Task: estimate the r2SCAN result for Bi₂InPd₇ (I4/mmm).
Answer: 6s-projected electron count per Bi site in the occupied bands 1.7, centre of gravity of the occupied Bi 6s states with respect to the Fermi energy -11.46 eV, 6p-projected electron count per Bi site in the occupied bands 3.1 and centre of gravity of the occupied Bi 6p states with respect to the Fermi energy -3.64 eV

Q: What does r2SCAN+rVV10 give for ScAg₂BaSe₄ (I222)?
A: The 4d-projected electron count per Ag site in the occupied bands is 9.7, the centre of gravity of the occupied Ag 4d states with respect to the Fermi energy is -3.90 eV, the 5p-projected electron count per Ba site in the occupied bands is 6.0, the centre of gravity of the occupied Ba 5p states with respect to the Fermi energy is -12.34 eV, the 3d-projected electron count per Sc site in the occupied bands is 1.6 and the 4p-projected electron count per Se site in the occupied bands is 4.9.

Q: What does r2SCAN+rVV10 give for C11H11ClN5O7Re (P-1)?
A: The 5d-projected electron count per Re site in the occupied bands is 5.8, the Re 5d-band center vs. VBM (occupied states) is -2.28 eV, the 2p-projected electron count per C site in the occupied bands is 2.6, the C 2p-band center vs. VBM (occupied states) is -5.09 eV, the 2p-projected electron count per O site in the occupied bands is 4.6 and the O 2p-band center vs. VBM (occupied states) is -4.54 eV.

Q: What does r2SCAN give for In₂Fe₃S₂ (R3̄m)?
A: The 3d-projected electron count per Fe site in the occupied bands is 6.7, the centre of gravity of the occupied Fe 3d states with respect to the Fermi energy is -2.88 eV, the 5s-projected electron count per In site in the occupied bands is 1.4, the centre of gravity of the occupied In 5s states with respect to the Fermi energy is -5.50 eV, the 5p-projected electron count per In site in the occupied bands is 2.0 and the centre of gravity of the occupied In 5p states with respect to the Fermi energy is -3.51 eV.

Task: estimate the r2SCAN+rVV10 result for Ba₂Ge₂Se₅ (Pnma).
Answer: 5p-projected electron count per Ba site in the occupied bands 6.0, Ba 5p-band center vs. VBM (occupied states) -12.66 eV, 4s-projected electron count per Ge site in the occupied bands 1.5, Ge 4s-band center vs. VBM (occupied states) -7.91 eV, 4p-projected electron count per Ge site in the occupied bands 2.2 and 4p-projected electron count per Se site in the occupied bands 4.8

Task: estimate the r2SCAN result for Y₅CN₄ (R3̄m).
Answer: 4d-projected electron count per Y site in the occupied bands 1.5, centre of gravity of the occupied Y 4d states with respect to the Fermi energy -2.00 eV, 2p-projected electron count per C site in the occupied bands 3.2, centre of gravity of the occupied C 2p states with respect to the Fermi energy -0.99 eV, 2p-projected electron count per N site in the occupied bands 4.2 and centre of gravity of the occupied N 2p states with respect to the Fermi energy -1.94 eV

Q: What does r2SCAN give for In₂ZnPt₂PdHf₃ (Amm2)?
A: The 3d-projected electron count per Zn site in the occupied bands is 9.9, the centre of gravity of the occupied Zn 3d states with respect to the Fermi energy is -7.37 eV, the 5s-projected electron count per In site in the occupied bands is 1.1, the centre of gravity of the occupied In 5s states with respect to the Fermi energy is -6.47 eV, the 5p-projected electron count per In site in the occupied bands is 2.5 and the centre of gravity of the occupied In 5p states with respect to the Fermi energy is -3.18 eV.

Task: estimate the r2SCAN result for Am₂C₃N₆ (C2/m).
Answer: 6d-projected electron count per Am site in the occupied bands 1.3, centre of gravity of the occupied Am 6d states with respect to the Fermi energy -5.07 eV, 5f-projected electron count per Am site in the occupied bands 6.2, centre of gravity of the occupied Am 5f states with respect to the Fermi energy -1.00 eV, 2p-projected electron count per C site in the occupied bands 1.9 and centre of gravity of the occupied C 2p states with respect to the Fermi energy -5.81 eV

Q: What does r2SCAN give for La2RhCu2 (C2/m)?
A: The 5d-projected electron count per La site in the occupied bands is 2.2, the centre of gravity of the occupied La 5d states with respect to the Fermi energy is -2.13 eV, the 4f-projected electron count per La site in the occupied bands is 0.2, the centre of gravity of the occupied La 4f states with respect to the Fermi energy is -1.91 eV, the 4d-projected electron count per Rh site in the occupied bands is 8.4 and the centre of gravity of the occupied Rh 4d states with respect to the Fermi energy is -2.34 eV.

Task: estimate the r2SCAN result for Y₄As₂PS (P2/m).
Answer: 4d-projected electron count per Y site in the occupied bands 2.0, 4s-projected electron count per As site in the occupied bands 1.5, centre of gravity of the occupied As 4s states with respect to the Fermi energy -11.15 eV, 4p-projected electron count per As site in the occupied bands 4.0, centre of gravity of the occupied As 4p states with respect to the Fermi energy -3.01 eV and 3p-projected electron count per P site in the occupied bands 4.0

Q: What does r2SCAN give for PtCdSbO₆ (P3̄1c)?
A: The 5p-projected electron count per Sb site in the occupied bands is 1.0, the centre of gravity of the occupied Sb 5p states with respect to the Fermi energy is -5.05 eV, the 2p-projected electron count per O site in the occupied bands is 5.0 and the centre of gravity of the occupied O 2p states with respect to the Fermi energy is -3.20 eV.

Q: What does r2SCAN+rVV10 give for C13H6F4I2N2S (P-1)?
A: The 3p-projected electron count per S site in the occupied bands is 4.4, the S 3p-band center vs. VBM (occupied states) is -1.89 eV, the 5p-projected electron count per I site in the occupied bands is 4.9, the I 5p-band center vs. VBM (occupied states) is -2.16 eV, the 2p-projected electron count per F site in the occupied bands is 5.2 and the F 2p-band center vs. VBM (occupied states) is -6.98 eV.

Task: estimate the r2SCAN result for GaSr₂Ge (Amm2).
Answer: 4p-projected electron count per Ge site in the occupied bands 3.7 and centre of gravity of the occupied Ge 4p states with respect to the Fermi energy -1.67 eV

Task: estimate the r2SCAN result for SnPd₃Mg₂ (R3̄m).
Answer: 4d-projected electron count per Pd site in the occupied bands 9.5, centre of gravity of the occupied Pd 4d states with respect to the Fermi energy -3.06 eV, 5s-projected electron count per Sn site in the occupied bands 1.4, centre of gravity of the occupied Sn 5s states with respect to the Fermi energy -8.16 eV, 5p-projected electron count per Sn site in the occupied bands 3.2 and centre of gravity of the occupied Sn 5p states with respect to the Fermi energy -3.58 eV

Task: estimate the r2SCAN+rVV10 result for C₈H₁₀N₄O₂ (P1̄).
Answer: 2p-projected electron count per N site in the occupied bands 2.7 and N 2p-band center vs. VBM (occupied states) -5.28 eV

Q: What does r2SCAN give for Pr2Ni7P4 (Pmn21)?
A: The 5d-projected electron count per Pr site in the occupied bands is 2.4, the centre of gravity of the occupied Pr 5d states with respect to the Fermi energy is -3.05 eV, the 3d-projected electron count per Ni site in the occupied bands is 8.9, the centre of gravity of the occupied Ni 3d states with respect to the Fermi energy is -2.25 eV, the 3p-projected electron count per P site in the occupied bands is 3.8 and the centre of gravity of the occupied P 3p states with respect to the Fermi energy is -4.92 eV.